Simulation summary

Q: What does r2SCAN give for orthorhombic CaYO4B (Pnma)?
A: The electron–LO-phonon coupling constant αe is 2.53, the stabilisation energy of the electron polaron is 174 meV, the electron polaron mass is 1.0 m0, the Fröhlich coupling constant α for holes is 5.43, the polaron binding energy Ep (holes) is 387 meV and the average LO phonon energy is 66 meV.

Task: estimate the r2SCAN+U result for monoclinic indium vanadium fluoride InVF4 (C2/c).
Answer: percent change in lattice parameter a per 1% change in volume 0.25, percent change in lattice parameter b per 1% change in volume 0.32 and percent change in lattice parameter c per 1% change in volume 0.36

Task: estimate the r2SCAN+rVV10 with HSE06 band edges result for H at an interstitial site in stibioclaudetite (SbAsO3) (at the defect's most favorable μ limit).
Answer: formation energy E_f of the defect with charge +1 for a Fermi level at the top of the valence band -1.16 eV, formation energy E_f of the defect with charge 0 for a Fermi level at the top of the valence band 2.04 eV and formation energy E_f of the defect with charge -1 for a Fermi level at the top of the valence band 4.96 eV

Task: estimate the r2SCAN result for the (101) surface of SrRh2F11 (I4/mcm) (ending in F over F, from the bulk band edges).
Answer: surface EA 7.76 eV

Q: What does r2SCAN give for tetragonal calcium rhodium gallium germanide CaRh2GaGe (P4/nmm)?
A: The average partial charge on calcium by Bader partitioning is 1.44 e, the average partial charge on rhodium by Bader partitioning is -0.89 e, the average partial charge on gallium by Bader partitioning is 0.30 e and the average partial charge on germanium by Bader partitioning is 0.05 e.

Task: estimate the r2SCAN result for orthorhombic CuSbSe (Pmn2_1).
Answer: magnetic moment per atom 0.00 μB per atom

Task: estimate the r2SCAN+rVV10 with HSE06 band edges result for Ru on Cd's site in zinc-blende CdTe (F-43m).
Answer: no. of unpaired electrons for defect charge +2 0.00, no. of unpaired electrons for defect charge +1 1, no. of unpaired electrons for defect charge 0 2 and no. of unpaired electrons for defect charge -1 3

Q: What does PET-MAD-S 1.6 (machine-learned potential) give for orthorhombic Mg-Pt compound Mg5Pt3 (Cmmm)?
A: The enthalpy of formation is -0.74 eV/atom.

Task: estimate the r2SCAN+rVV10 result for monoclinic barium aluminum selenide Ba2AlSe4 (P2_1/m).
Answer: NN Al–Se separation 2.35 angstrom and NN Ba–Se separation 3.22 angstrom

Q: What does HSE06 give for C on O's site next to N on O's site in α-quartz SiO2 (P3221)?
A: The total spin moment for q = +1 is 0 μ_B and the total spin moment for q = 0 is 1 μ_B.

Q: What does r2SCAN give for rhombohedral Ga2InBAs4 (R3m)?
A: The softest optical mode frequency at q = 0 (negative if unstable) is 42.99 cm⁻¹.

Q: What does r2SCAN+rVV10 with HSE06 band edges give for H at an interstitial site in monoclinic ordered Ca3BiAs0.5P0.5 (P2_1/c) (at the defect's most favorable μ limit)?
A: The formation energy E_f of the defect with charge +1 for a Fermi level at the top of the valence band is 0.58 eV and the formation energy E_f of the defect with charge -1 for a Fermi level at the top of the valence band is 1.48 eV.

Q: What does r2SCAN give for tetragonal niobium silicide Nb3Si2(100) (P4/mbm) (top layer Nb, then Si and, on the other side, top layer Si, then Nb)?
A: The surface energy γ̄ (mean of top and bottom surfaces) is 2.41 J m-2 and the mean surface stress (fxx + fyy)/2 (tension positive) is 2.4 N/m.

Q: What does r2SCAN shifted to the HSE06 gap give for orthorhombic TiCsON (Pca2_1)?
A: The n∞ is 2.08, the high-frequency dielectric constant is 4.32, the optical constant n at 589 nm is 2.15, the long-wavelength birefringence is 0.034, the birefringence at a wavelength of 589 nm is 0.053 and the Abbe number is 20.

Task: estimate the r2SCAN result for orthorhombic Zr-Co-In compound Zr3Co3In (Cmcm).
Answer: magnetic moment per atom 0.00 μB per atom

Q: What does r2SCAN give for orthorhombic copper gold sulfide CuAuS (Cmcm) (300 K)?
A: The κ_lat (a axis) is 4.2 W/m·K, the lattice thermal conductivity κl in the b direction is 1.6 W/m·K and the κ_lat (c axis) is 3.1 W/m·K.

Q: What does r2SCAN give for triclinic AlBaGe5O2N7(001) (P1) (remark: may be polar)?
A: The surface energy γ is 1.47 J m-2.

Task: estimate the r2SCAN result for rhombohedral zirconium cadmium gallium nitride Zr16Cd5Ga5N8 (R3m).
Answer: modulus of elasticity in shear 81 GPa and modulus of elasticity 203 GPa

Task: estimate the r2SCAN+rVV10 result for 237Np Mössbauer spectroscopy of monoclinic cesium actinium neptunium selenide Cs2Ac2NpSe6 (C2/m).
Answer: neptunium isomer shift referenced to NpAl2 0.00 mm/s

Task: estimate the r2SCAN result for monoclinic niobium selenide Nb2Se3 (P2_1/m).
Answer: 4d-projected electron count per Nb site in the occupied bands 4.2, EF-referenced center of mass of the occupied Nb 4d partial DOS -2.79 eV, 4p-projected electron count per Se site in the occupied bands 4.3 and EF-referenced center of mass of the occupied Se 4p partial DOS -3.83 eV

Q: What does r2SCAN give for BaCa2Y6O12 (P-6)?
A: The modulus of elasticity in shear is 66 GPa and the modulus of elasticity is 168 GPa.

Q: What does r2SCAN give for MoMn4Zn (F-43m)?
A: The reflectivity for light of wavelength 450 nm is 59 %, the reflectivity for light of wavelength 550 nm is 64 %, the reflectivity for light of wavelength 633 nm is 65 % and the reflectivity for light of wavelength 650 nm is 64 %.

Q: What does r2SCAN give for γ′-PdFe3N?
A: The volume per atom is 11.4 A^3/atom.

Q: What does r2SCAN+U give for the random-alloy phase of Cr0.25V0.75O2 (Pmma)?
A: The alloy formation energy relative to the end members is -28.4 meV/atom, the symmetric Margules parameter W is -0.454 eV per shared site, the total spin moment per atom is 0.42 μB per atom, the density ρ is 4.64 g cm⁻³ and the volume expansion relative to Vegard's rule is 1.5 %.